Computed values

Compound  Symmetry  Method  Remark  Result
Lu5Ge3  P63/mcm  AM05  -  unit-cell volume (16 atoms) 356.5 Å³
monoclinic Ca2N2Br  C2/c, no. 15  DFT-PBEsol  -  unit-cell volume 350.6 Å³; number of atoms in the cell 20
rhombohedral SnSi6  R3m, no. 160  GFN1-xTB (tight binding)  -  unit-cell volume (hexagonal axes, 42 atoms) 977.8 Å³; volume per atom 23.28 Å³
monoclinic TaAsP  Cm, no. 8  DFT-PBEsol  -  unit-cell volume (24 atoms) 399.7 Å³
tetragonal AlMg5Ag4  P4/mmm, no. 123  SCAN+rVV10  doubtful: it relaxed to a cell whose proportions differ from the given one's by over 8%  unit-cell volume (Z = 1) 178.1 Å³; volume per atom 17.81 Å³
HfZrAg2  Cmm2  r²SCAN+SOC  -  unit-cell volume 157.0 Å³; number of formula units Z 2
cubic In3ZnCo8Mn4  Pm-3m, no. 221  DFT (LDA)  -  unit-cell volume (16 atoms) 189.9 Å³
rhombohedral MgAg7F12  R-3, no. 148  DFT-r2SCAN  -  unit-cell volume (hexagonal axes, 60 atoms) 1220 Å³
monoclinic PdPt2TeSe5  Cm, no. 8  HSE06+D3(BJ)  -  unit-cell volume 354.0 Å³; number of formula units Z 2; volume per atom 19.67 Å³
monoclinic Al6PAs3Sb2  Cm, no. 8  DFT-PBE  -  unit-cell volume (24 atoms) 602.3 Å³
rhombohedral LiNO3  R-3c, no. 167  r²SCANh  -  unit-cell volume (hexagonal axes, Z = 6) 281.4 Å³
tetragonal Be2SSe  P-4m2, no. 115  AM05  -  unit-cell volume 62.35 Å³; number of formula units Z 1
tetragonal Al4InN2As3  I-4m2, no. 119  LAK  -  unit-cell volume (Z = 2) 363.2 Å³
La2Pt2PAsO2  P4mm  DFT-PBEsol  -  unit-cell volume (Z = 1) 142.3 Å³
orthorhombic MnCuF4  Pmc21, no. 26  r²SCAN+rVV10  -  unit-cell volume (Z = 2) 126.6 Å³; volume per atom 10.55 Å³
hexagonal Al4YB  P6/mmm, no. 191  DFT-r2SCAN  -  unit-cell volume (Z = 2) 196.1 Å³; volume per atom 16.34 Å³
Y3Ge2  P4/mbm  optB86b-vdW  -  unit-cell volume 240.0 Å³; number of atoms in the cell 10
triclinic Sn6RhGa16SbO40  P1, no. 1  r²SCANh  -  unit-cell volume (Z = 1) 758.4 Å³
tetragonal Ni9CoSn2  P4/mmm, no. 123  DFT-PBEsol  -  unit-cell volume (12 atoms) 141.4 Å³
hexagonal InRbPH  P63mc, no. 186  PET-OMAD-S+D3(BJ) (machine-learned potential)  -  unit-cell volume 183.6 Å³; number of formula units Z 2; volume per atom 22.95 Å³
monoclinic ScY2Li3Se6  C2/m, no. 12  DFT-r2SCAN  -  unit-cell volume 536.9 Å³; number of atoms in the cell 24
monoclinic InCs3O3  C2/m, no. 12  DFT-r2SCAN  -  unit-cell volume (Z = 4) 709.5 Å³
orthorhombic AuNaI2  Pmmn, no. 59  DFT-HSE06  -  unit-cell volume 315.8 Å³; number of atoms in the cell 8
WZ AlAs  -  HSEsol  -  unit-cell volume (4 atoms) 90.20 Å³
tetragonal CuRu2Zr3  P4/mmm, no. 123  DFT-PBEsol  -  unit-cell volume (6 atoms) 101.4 Å³
YAl2Si2  C2/m  DFT-PBEsol  -  unit-cell volume 177.4 Å³; number of atoms in the cell 10; volume per atom 17.74 Å³
cubic SnLa3  Pm-3m, no. 221  PBE+D3(BJ)  -  unit-cell volume 122.2 Å³; number of formula units Z 1; volume per atom 30.55 Å³
CaGa8Ge3Br32  C2/m  rev-vdW-DF2  -  unit-cell volume (88 atoms) 2868 Å³
rhombohedral InCdSbTe  R3m, no. 160  DFT-r2SCAN  -  unit-cell volume (hexagonal axes, 12 atoms) 423.6 Å³; volume per atom 35.30 Å³
rhombohedral Pb5SSe2Te2  R3m, no. 160  DFT-PBEsol  -  unit-cell volume (hexagonal axes) 891.4 Å³; number of formula units Z 3
LaSnO  P4/nmm  DFT-PBEsol  -  unit-cell volume 135.9 Å³; number of formula units Z 2
AgMg3Zn2  Amm2  DFT-PBEsol  -  unit-cell volume 209.1 Å³; number of formula units Z 2